First-principles data

tetragonal Pd$_2$CoAgAs$_2$ (P$\bar{4}$m2) was studied in PET-OMat-S (machine-learned potential), where its unit cell volume (Z = 1) equals 94.95 Å³.